Al8In3LuP12 (space group P1, no. 1) by DFT-r2SCAN => cell volume 536.2 Å³, number of atoms in the cell 24
Au$_{4}$W (space group I4/m) by DFT-r2SCAN => cell volume (10 atoms) 169.9 Å³
Ca3TiOS4 (space group C2/m) by DFT-r2SCAN => cell volume (144 atoms) 2920 Å³
BeSeTe$_{3}$Zn$_{3}$ (space group Cm) by SG4 => cell volume 398.4 Å³, number of atoms in the cell 16
EuNi2Ga3 (space group Cmcm) by DFT-r2SCAN => cell volume 394.6 Å³, number of atoms in the cell 24, volume per atom 16.44 Å³
alpha-cristobalite SiO2 (space group P41212) by DFT (LDA) => cell volume 166.6 Å³, number of atoms in the cell 12, volume per atom 13.88 Å³
zinc-blende indium monoantimonide by DFT-PBE => cell volume 292.3 Å³, number of formula units Z 4
cubic potassium metaniobate by BLYP => cell volume 66.95 Å³, number of atoms in the cell 5
LaNO$_{2}$Zr (space group Pmma) by DFT-PBEsol => cell volume 141.7 Å³, number of formula units Z 2
MoS$_{6}$W (space group P4mm) by WC => cell volume 230.1 Å³, number of formula units Z 1
ruthenium monoboride (space group I4$_{1}$md) by PET-OMat-S (machine-learned potential) => cell volume 81.72 Å³, number of atoms in the cell 8
manganous sulfite (space group R-3) by r2SCAN+U => cell volume (hexagonal axes, 90 atoms) 1165 Å³